DFT results

wurtzite-stannite SnHgAg2Se4, substitutional Si impurity at the Sn site, 1 out of 4 by DFT-r2SCAN => substitution energy -0.2 eV
hexagonal Ni3FeMo2 [P6_3/mmc] by DFT-r2SCAN => unscreened plasma energy of free electrons 3.27 eV, least unscreened plasma energy over polarisations 2.57 eV, lowest plasmon 9.31 eV, plasmonic quality −ε1/ε2 at 633 nm 0.12, sunlight absorbed by an opaque piece 35 %, daylight through a 10 nm film 11 %
wurtzite magnesium monosulfide [P6_3mc], temperature: 300 by Boltzmann equation in the hybrid HSE06 => mean lattice thermal conductivity in HSE06 at 300 K 39.3 W/(m K), lattice thermal conductivity in its worst direction at 300 K by the Boltzmann equation in HSE06 38.68 W/(m K), ratio of the best direction's lattice thermal conductivity to the worst's at 300 K by the Boltzmann equation in HSE06 1.05, mean width of the phonons, as a share of their frequency, at 300 K by the Boltzmann equation in HSE06 0.65 %, share of the lattice thermal conductivity that is tunnelling between modes at 300 K by the Boltzmann equation in HSE06 0.19 %
YRu3Si2 [P6/mmm], (10-10) surface, ending in Si over 2 Ru by DFT-r2SCAN => work function 4.9 eV
Pd7Cu2Ag3 [Fmmm] by DFT-r2SCAN => unscreened plasma energy of free electrons 5.26 eV, least unscreened plasma energy over polarisations 4.65 eV, plasmonic quality −ε1/ε2 at 633 nm 0.56, sunlight absorbed by an opaque piece 32 %, daylight through a 10 nm film 28 %, width of hyperbolic range 0.00 eV
P63/mmc Ti3Al(0001) on I4/mmm In(101) by r2SCAN+rVV10 => work of separation 2.45 J/m², shortest distance across 2.64 Å, contact potential 0.40 eV
orthorhombic IrYbGe [Pnma] by DFT-r2SCAN => field gradient Vzz (Ge) 5.38 ×10²¹ V/m², field gradient's asymmetry (Ge) 0.23, quadrupole coupling size (Ge) 25.5 MHz, highest NQR line (Ge) 4.23 MHz
gamma-PdCl2 [P21/c], sheet, 2 layers by rev-vdW-DF2 => mean electron mass 0.73 m_e
rhombohedral Pt2RbS3 [R-3m], calculated at 300 K by DFT-r2SCAN => frequency below which heat is carried in 100 nm grains (50%) 69 cm-1, frequency below which heat is carried in 100 nm grains (90%) 172 cm-1
orthorhombic Zn7Cu2Pt2 [Imm2] by DFT-r2SCAN => electrons per atom (filled shells, Pt 5d) 9.4, band centre from the Fermi level (filled shells, Pt 5d) -3.59 eV, electrons per atom (filled shells, Cu 3d) 9.8, band centre from the Fermi level (filled shells, Cu 3d) -3.19 eV, electrons per atom (filled shells, Zn 3d) 10, band centre from the Fermi level (filled shells, Zn 3d) -7.57 eV
tetragonal Ga4Au8La [I4/mmm] by DFT-r2SCAN => interband ε2 (3 eV) 8.2, interband ε2 (5 eV) 6.2
orthorhombic ZnRu6Zr5 [Immm] by DFT-r2SCAN (remark: metallic, and in good metals electrons carry most of the heat) => bulk over shear modulus 2.24, longitudinal sound speed 5.73 km/s, transverse sound speed 3.03 km/s, mean sound speed 3.39 km/s, Debye temperature 396 K, minimum lattice thermal conductivity 1.0 W/(m K)
tetragonal Tc5Ca4O20 [I4_1/a] by DFT-r2SCAN (remark: the magnetic order is undecided) => net moment 0.1 μB/atom
orthorhombic Sn3Rh5 [Cmmm] by DFT-r2SCAN => bulk modulus 192 GPa
trigonal HfGaCsCl6 [P-31c] by r2SCAN+rVV10 => energy of formation -1.9 eV/atom
tetragonal In5PdCa [P4/mmm] by DFT-r2SCAN => colour CIELAB (L*) 89, colour CIELAB (a*) 0.00, colour CIELAB (b*) 6, colour CIELAB (C*) 6
orthorhombic Ni10ZrY [Pmmm] by r2SCAN + SOC => magnetic hardness parameter 1.58, bound on the energy product 12 kJ/m³, spin magnetisation 0.25 T
rhombohedral Zn4Au3Ag [R-3m] by DFT-r2SCAN (remark: metallic, and in good metals electrons carry most of the heat) => bulk over shear modulus 5.39, longitudinal sound speed 3.50 km/s, transverse sound speed 1.35 km/s, mean sound speed 1.53 km/s, Debye temperature 182 K, minimum lattice thermal conductivity 0.55 W/(m K)
orthorhombic AuPd4Co [Pmmm] by DFT-r2SCAN => log moment slope with log volume -0.16, hydrostatic bulk modulus 171 GPa
rhombohedral AlGaN2 [R3m] by B3LYP => computed band gap 4.5 eV
cubic Al14Mg13 [Im-3m], (211) face, Al-terminated, with Mg2Al2 beneath by DFT-r2SCAN => surface energy 0.7 J/m2
BiS2 [C2/m] by r2SCAN + SOC (remark: The undoped crystal's own electrons and holes change the coefficient by 10 μV/K or more up to 10¹⁸ per cm³ at 900 K, and the second set's often at heavier doping and lower temperature too. Those values hang on the gap, and on giving electrons and holes the same relaxation time. r2SCAN usually makes a gap too narrow. HSE06 gives these bands a gap of 1.47 eV) => undoped Seebeck coefficient with scattering by density of states (600 K) -846 μV/K, undoped Seebeck coefficient with scattering by density of states (900 K) -569 μV/K
monoclinic Pu2ScLi3Te6 [C2/m] by r2SCAN+rVV10 => mean electron mass 18.00 m_e
tetragonal Ga12AgMg3 [P4/mmm] by DFT-r2SCAN => density 5.94 g/cm³